At the r²SCAN level, rhombohedral perovskite KNbO$_{3}$ shows a zero-frequency permittivity ε(0) used in polaron modelling of 33.7 and a mean LO-phonon energy E$_{LO}$ of 88 meV.